First-principles data

According to r2SCAN+U, FeNb3(PO4)6 (space group R3) has a computed band gap of 3.3 eV.